r²SCAN gives Mg1 Mn5 S1 Se5 (Cm, No. 8) (remark: not the ground state) a conventional cell volume of 479.5 Å³, a number of formula units Z of 2 and a volume per atom of 19.98 Å³.